Task: estimate the SevenNet-0 (machine-learned potential) result for cubic AlCdAgSc (F-43m).
Answer: unit cell volume (Z = 4) 308.5 Å³

Q: What does r2SCAN+U give for Ni16Sn15PO48 (R3)?
A: The unit cell volume (hexagonal axes) is 2657 Å³ and the number of atoms in the cell is 240.

Task: estimate the DFT-PBEsol result for rhombohedral CdPbSSe (R3m).
Answer: unit cell volume (hexagonal axes, 12 atoms) 286.6 Å³

Q: What does DFT-PBE give for rhombohedral SnBi2SrO6 (R32)?
A: The conventional cell volume (hexagonal axes, Z = 3) is 518.8 Å³.

Q: What does DFT-r2SCAN give for CaSnSSe (Pmm2)?
A: The unit cell volume (Z = 1) is 102.8 Å³.

Task: estimate the DFT-r2SCAN result for monoclinic UCr2Na3S6 (C2/m).
Answer: conventional cell volume (Z = 2) 476.4 Å³

Task: estimate the DFT-r2SCAN result for cubic GaCa3N (Pm-3m).
Answer: cell volume V 114.2 Å³, number of formula units Z 1 and volume per atom 22.85 Å³

Task: estimate the DFT-r2SCAN result for orthorhombic BiInAuPd5 (Immm).
Answer: unit-cell volume (Z = 2) 272.7 Å³

Task: estimate the r2SCAN+rVV10 result for rhombohedral MnSrF6 (R-3m).
Answer: unit cell volume (hexagonal axes, Z = 3) 291.0 Å³

Q: What does DFT-PBEsol give for AuZn3 (Pmm2)?
A: The unit-cell volume is 58.90 Å³ and the number of atoms in the cell is 4.

Task: estimate the MS1 result for tetragonal Pd4Zr3As4 (I-42m).
Answer: cell volume V 441.8 Å³, number of atoms in the cell 22 and volume per atom 20.08 Å³

Q: What does DFT-r2SCAN give for monoclinic AuPd3Cr (C2/c)?
A: The unit-cell volume is 307.0 Å³ and the number of formula units Z is 4.

Q: What does DFT-HSE06 give for AgAsS (Pnma)?
A: The unit cell volume is 284.0 Å³ and the number of formula units Z is 4.

Task: estimate the DFT (LDA) result for trigonal BeSrSbH (P3m1).
Answer: volume of the conventional unit cell (Z = 1) 71.05 Å³

Task: estimate the HISS result for tetragonal RuTa3 (P4/mmm).
Answer: volume of the unit cell (4 atoms) 66.77 Å³

Q: What does PET-OMat-S (machine-learned potential) give for tetragonal Ga2InN3 (I-4m2)?
A: The cell volume V is 157.2 Å³ and the number of atoms in the cell is 12.